Simulation summary

Within DFT (r2SCAN), Y3PtSi3 in C2/m is found to have a formation energy of -1.06 eV atom⁻¹.
Ca3TlI8 in R-3m was studied in r²SCAN+rVV10, where its interband ε2 at 3 eV equals 0.97 and its interband ε2 at 5 eV equals 3.3.
Within AFQMC on cohesion (against r²SCAN+rVV10), ZrSeS in P21/m is found to have a cohesive energy correction ΔE_coh from AFQMC of 0.01 eV atom⁻¹.
MgAg2GeO4 in Pc (temperature: 600, bands: hse06, carriers: electrons, doping: 19) was studied in strained cells' levels (r²SCAN, without spin-orbit coupling), where its deformation potential constant E1 for electrons equals 2.9 eV.
SnLa4SiTe2 in P2/m was studied in r²SCAN+rVV10, where its interband ε2 at 3 eV equals 9.1 and its interband ε2 at 5 eV equals 8.2.
Within r²SCAN+U, CrZnF5 in C2/c is found to have a magnetic moment on the chromium atom of 2.40 μ_B.
Pt5Ru3 in P4/mmm was studied in DFT (r2SCAN), where its volume per atom equals 14.6 Å³/atom.
Within DFT (r2SCAN), La4AuZn in Pnma is found to have a D(EF) of 0.99 per eV per atom.
Within hybrid DFT (HSE06), Ga2Cu2Se3Te in C2 is found to have a calculated largest spacing between adjacent energy levels near the Fermi level of 1.344 eV and a calculated energy gap between occupied and unoccupied states of 1.344 eV.
Within r²SCAN+rVV10, iridium(110) (Fm-3m) on gallium phosphide (110) (F-43m) is found to have a d_min (film–substrate) of 2.20 Å and an interface dipole (ID) of 0.424 eV.
Ba on Hf's site next to Ca on Hf's site in monoclinic HfO2 in P21/c was studied in PBE0, where its metastable transition level (−3/−4) above Ev equals 2.71 eV.
Within r²SCAN+rVV10, AgPSe3F6 in C2/m is found to have a Vzz(P) of -0.29 ×10²¹ V/m² and a ηQ(P) of 0.05.